[HSE06+D3(BJ)] C6H21BN3P (Cc): theoretical direct band gap = 6.238 eV
[HSE06 hybrid DFT] Al2PSb (R3m), at 3 GPa: theoretical direct band gap = 1.188 eV
[TASK] stannite Cu2HgSiTe4 (I-42m), -2% uniaxial strain along [100]: theoretical direct band gap = 0.647 eV
[r2SCAN meta-GGA] CaO (P63/mmc), +1.5% biaxial strain in the (0001) plane: theoretical direct band gap = 3.858 eV [experiment: unstrained CaO (NaCl type, Fm-3m): smallest direct gap = 6.88 eV (single crystal, 2 K, direct gap at X point)]